First-principles data

According to PBEsol, Ir2CuAl (P4/mmm, #123) has a D(E) averaged from about 0.2 eV below to about 0.2 eV above EF of 0.938 states/eV per atom, an average vF of 3.082 10⁵ m/s, a VRH shear modulus G of 107.3 GPa, a Young's modulus (Voigt–Reuss–Hill average) of 282.6 GPa, an elastic constant C11 of 439.1 GPa and an elastic constant C12 of 120.7 GPa.